Within r2SCAN+rVV10, S2 Se1 Ta2 in R3m is found to have a net moment of 0.00 μB/formula unit.
Within LDA, AlB2-type niobium diboride is found to have a net magnetic moment of 0.00 μB per formula unit.
Co3 Fe4 Pd1 in Im-3m was studied in PBE (remark: another spin order may be lower), where its net magnetic moment equals 16.52 μB per formula unit.
Within r²SCAN, Au4 Sc3 Zr1 in Im-3m is found to have a net magnetic moment of 0.00 μB per formula unit.